{"compound": "WMoS2Te2", "space_group": "P-3m1, trigonal", "system": "neutral S-on-W antisite (S_W), 48-atom supercell, referenced to the pure elements", "method": "optB88-vdW", "remark": "doubtful: it includes the strain energy of another functional's geometry", "E_form [eV]": 5.39}
{"compound": "Ti3S5Te", "space_group": "P3m1", "system": "neutral S vacancy (site 5 of 5), 36-atom cell, from the pure elements", "method": "HSE06+D3(BJ)", "remark": "doubtful: it includes the strain energy of another functional's geometry", "E_form [eV]": 3.62}
{"compound": "Ni3In7", "space_group": "Im-3m, cubic", "system": "neutral In vacancy defect (Vac_In) (7-fold site), supercell size: 40 atoms, chemical potential limit: Ni-rich", "method": "PET-OMat-S (machine-learned potential)", "E_form [eV]": 0.78}
{"compound": "Sr2CaLaIr", "space_group": "P4/mmm, tetragonal", "system": "neutral Sr vacancy defect (Vac_Sr), 30-atom supercell, referenced to the pure elements", "method": "r²SCAN+SOC", "remark": "doubtful: it includes the strain energy of another functional's geometry", "E_form [eV]": 1.24}
{"compound": "SrPd4Bi2", "space_group": "I4/mcm, tetragonal", "system": "neutral Pd-on-Bi antisite (Pd_Bi), 28-atom supercell, referenced to the pure elements", "method": "r²SCAN+D3(BJ)-ATM+SOC", "remark": "doubtful: it includes the strain energy of another functional's geometry", "E_form [eV]": 0.88}
{"compound": "YAuSi", "space_group": "P-6m2", "system": "neutral Si vacancy, 36-atom cell, from the pure elements", "method": "HSE06", "remark": "doubtful: it includes the strain energy of another functional's geometry", "E_form [eV]": 1.91}
{"compound": "anti-Th3P4-type Yb4As3", "system": "neutral As vacancy defect (Vac_As), supercell size: 28 atoms, chemical potential limit: As-rich", "method": "PET-OMat-S (machine-learned potential)", "E_form [eV]": 3.34}
{"compound": "Ag2MgGeS4", "space_group": "Pc, monoclinic", "system": "neutral S vacancy defect (Vac_S), μ_S at the S-rich limit", "method": "r²SCAN", "E_form [eV]": 2.23}